Calculated properties

Task: estimate the r2SCAN+rVV10 result for Sc5 Si1 Te5 (C2/m).
Answer: EFG V_zz (Si) 1.92 ×10²¹ V/m² and (V_xx − V_yy)/V_zz at the Si site 0.19